the R-3m CaCN<sub>2</sub>(01-12)/P6<sub>3</sub>mc ZnO(11-20) heterojunction was studied in r²SCAN+rVV10 with HSE06 band edges, where its ΔE<sub>v</sub> (CaCN<sub>2</sub> relative to ZnO) equals 0.823 eV and its ΔE<sub>c</sub> (CaCN<sub>2</sub> relative to ZnO) equals 3.16 eV. orthorhombic NbCuNi in Imma (1 + 1 superlattice) was studied in SevenNet-l3i5 (machine-learned potential), where its G<sub>H</sub> equals 63.82 GPa, its Young's modulus E in the Hill approximation equals 171.6 GPa, its highest phonon frequency at q = 0 for the cell used in the calculation equals 386.2 cm⁻¹, its Hill-averaged Poisson ratio equals 0.344, its aggregate compressional wave velocity V<sub>P</sub> equals 5.513 km s⁻¹ and its isotropic aggregate V<sub>S</sub> equals 2.688 km s⁻¹. monoclinic Sc<sub>6</sub>GeAs<sub>2</sub>Se<sub>3</sub> in C2/m was studied in r2SCAN, where its electric field gradient (EFG) V<sub>zz</sub> at germanium nuclei equals -0.38 ×10²¹ V/m², its η<sub>Q</sub>(Ge) equals 0.49, its abs(C<sub>Q</sub>) for Ge equals 1.81 MHz, its position of the highest-frequency peak in the germanium NQR spectrum equals 0.295 MHz, its electric field gradient (EFG) V<sub>zz</sub> at arsenic nuclei equals 0.37 ×10²¹ V/m² and its η<sub>Q</sub>(As) equals 0.17. CdS0.5Se0.5/In0.5Al0.5As0.6875Sb0.3125 on GaSb(110) was studied in HSE06 + spin-orbit coupling (remark: this method failed a lab check: barrier for electrons), where its ΔE<sub>c</sub> (In<sub>0.5</sub>Al<sub>0.5</sub>As<sub>0.6875</sub>Sb<sub>0.3125</sub> relative to CdS<sub>0.5</sub>Se<sub>0.5</sub>) equals 0.416 eV. Within HSE06, C5H14N2O7Se2V in P21 is found to have a theoretical direct band gap of 4.07 eV. Within r²SCAN+rVV10 with HSE06 band edges, a Fm-3m LaMg<sub>3</sub>(111)/P6<sub>3</sub>/mmc MoS<sub>2</sub>(0001) stack (remark: this method failed a lab check: a barrier's change between two metals on one substrate) is found to have an electron injection barrier of 0.49 eV and a hole injection barrier of 0.96 eV. Within r²SCAN+rVV10, Pnma SrCaGe(001) grown on P6<sub>3</sub>/mmc MoTe<sub>2</sub>(0001) is found to have a separation work of 0.628 J m-2, a shortest nearest-neighbour distance across the interface of 3.25 Å and an interfacial dipole of -1.71 eV. Within r2SCAN, orthorhombic ZrRuAl in Cmcm is found to have a stiffness matrix element C<sub>11</sub> of 264 GPa, a stiffness matrix element C<sub>12</sub> of 148 GPa, a stiffness matrix element C<sub>13</sub> of 110 GPa, a stiffness matrix element C<sub>22</sub> of 231 GPa, a stiffness matrix element C<sub>23</sub> of 93.8 GPa and a stiffness matrix element C<sub>33</sub> of 276 GPa. A V<sub>Al</sub> center in tetragonal AgZn<sub>2</sub>AlSe<sub>4</sub> in I-42m was studied in HSE06 (remark: further charges may be stable), where its (+/0) level relative to the valence band maximum equals 0.84 eV, its (+/0) level's depth below the conduction band minimum equals 1.37 eV, its (0/−) level relative to the valence band maximum equals 1.09 eV, its (0/−) level's depth below the conduction band minimum equals 1.12 eV and its (−/2−) level relative to the valence band maximum equals 1.30 eV. fct iron platinum (101) (FePt-terminated, with FePt beneath) was studied in r2SCAN, where its surface relaxation Δz of the outer Pt atoms (relative to the slab center, outward positive) equals -0.14 Å and its surface relaxation Δz of the outer Fe atoms (relative to the slab center, outward positive) equals 0.12 Å. A Te<sub>Bi</sub> center (site 1 of 2) in rhombohedral CaBiO<sub>3</sub> in R3 (1 in 6) was studied in r2SCAN, where its lattice parameter a equals 5.900 Å, its cell length c equals 14.77 Å, its average nearest-neighbor distance at the 6-coordinate dopant site equals 2.240 Å and its relative change in mean atomic volume equals 0.256 %. Within r2SCAN, monoclinic ZrTi<sub>2</sub>NiPd<sub>3</sub>As<sub>4</sub> in Pm is found to have an electric field gradient (EFG) V<sub>zz</sub> at zirconium nuclei of -3.63 ×10²¹ V/m², a η<sub>Q</sub>(Zr) of 0.06, an abs(C<sub>Q</sub>) for Zr of 15.4 MHz, a position of the highest-frequency peak in the zirconium NQR spectrum of 4.63 MHz, an electric field gradient (EFG) V<sub>zz</sub> at nickel nuclei of -0.68 ×10²¹ V/m² and a η<sub>Q</sub>(Ni) of 0.68. rhombohedral RuRh<sub>2</sub>Pt in R-3m was studied in r2SCAN, where its enthalpy of formation equals -0.02 eV per atom. Within r²SCAN+rVV10, trigonal Cm<sub>2</sub>TeS<sub>2</sub> in P-3m1 is found to have a density-of-states mass of conduction electrons of 2.2 m₀, an effective conduction band density of states (300 K) of 8.4e+19 cm⁻³, an E(next same-spin CB) − E(lowest CB) of 0.00 eV, a valence-band hole effective mass of 0.64 m₀, a m<sub>dh</sub>* of 0.60 m₀ and a N<sub>v</sub> at 300 K of 1.2e+19 cm⁻³. Within r²SCAN with HSE06 band edges, a N<sub>O</sub> center in zircon lutetium orthovanadate is found to have a ZPL position for hole capture by a center of charge -1 of 2.26 eV, a reorganisation energy λ for hole capture by a centre of charge -1 of 0.84 eV, a mean phonon energy ħω for hole capture at q = -1 of 71 meV, a Huang–Rhys factor S (lower bound, hole capture, q = -1) of 11.9, a ΔE<sub>b</sub> (classical, nonradiative hole capture, q = -1) of 0.60 eV and an E<sub>em</sub> (radiative h⁺ capture, initial charge -1) of 1.42 eV. cubic FrKTiCl<sub>6</sub> in F-43m was studied in HSE06, where its Hill-averaged Poisson ratio equals 0.407, its aggregate compressional wave velocity V<sub>P</sub> equals 2.031 km s⁻¹, its isotropic aggregate V<sub>S</sub> equals 0.804 km s⁻¹ and its Debye temperature Θ<sub>D</sub> from the average sound velocity equals 86.52 K. Within r2SCAN, rhombohedral Sc<sub>6</sub>Mg<sub>3</sub>O in R-3m is found to have a plasma frequency of 1.56 eV, a root mean square (RMS) electron velocity on the Fermi surface of 1.53 ×10⁵ m/s, a product of resistivity and mean free path of 34.1 ×10⁻¹⁶ Ω m², a smallest principal plasma frequency of 1.48 eV, a maximum Drude plasma frequency of 1.70 eV and a best-axis ρλ of 29.1 ×10⁻¹⁶ Ω m². CaMg5P4 in P-3m1 (+0.8% biaxial strain in the (0001) plane) was studied in r2SCAN, where its lowest optical phonon frequency at Γ (imaginary shown as negative) equals 87.72 cm⁻¹, its mean high-frequency relative permittivity equals 7.434, its directionally averaged long-wavelength refractive index equals 2.727 and its n<sub>e</sub> − n<sub>o</sub> equals 0.076. Within MACE-MPA-0 (machine-learned potential), tetragonal LuSbS in I4/mmm is found to have an elastic stiffness coefficient c<sub>44</sub> of 19.97 GPa, a Hill-averaged Poisson ratio of 0.280, an aggregate compressional wave velocity V<sub>P</sub> of 3.687 km s⁻¹, an isotropic aggregate V<sub>S</sub> of 2.037 km s⁻¹ and a Debye temperature Θ<sub>D</sub> from the average sound velocity of 236.6 K. A Ca<sub>i</sub> center in K2NiF4-type dicalcium silicate in I4/mmm (in the growth that favours it most) was studied in r²SCAN with HSE06 band edges (remark: further charges may be stable), where its formation energy ΔE<sub>f</sub> with the Fermi level at the center of the bandgap equals 5.78 eV. tetragonal CuGaCl<sub>4</sub> in P-42c was studied in r2SCAN, where its NLO coefficient d<sub>powder</sub> equals 0.24 pm/V, its largest nonlinear optical coefficient d with fundamental and second harmonic polarised in the same direction equals 0.32 pm/V and its Miller δ equals 0.023 pm/V. Pd5Si in C2/m was studied in r2SCAN (remark: metallic, and in good metals electrons carry most of the heat), where its K/G equals 3.83, its longitudinal sound velocity v<sub>L</sub> equals 4.70 km s⁻¹, its shear wave velocity equals 2.07 km s⁻¹, its v<sub>m</sub> equals 2.33 km s⁻¹, its θ<sub>D</sub> equals 285 K and its minimal lattice thermal conductivity (k<sub>min</sub>) equals 0.82 W m⁻¹ K⁻¹. Within HSE06, RbScGeCl6 in P312 ((10-10)-plane biaxial strain: -1.5%) is found to have a lowest optical phonon frequency at Γ (imaginary shown as negative) of 16.23 cm⁻¹. Within PBEsol, Ti3AuIn2 in P4/mmm (-3% biaxial strain in the (001) plane) is found to have an electronic density of states near the Fermi level (within about 0.2 eV) of 0.987 states/eV per atom and a half-trace of the in-plane stress tensor (compression negative) of -4.636 GPa.